First-principles data

Cd2V2O7 [C2/m], gap: HSE06, wavelength: 193, period: 100, width: 30, height: 150 / r2SCAN with the gap of HSE06, with independent particles / Re(ñ) of the film at 193 nm: 2.10 / film extinction coefficient at 193 nm: 0.79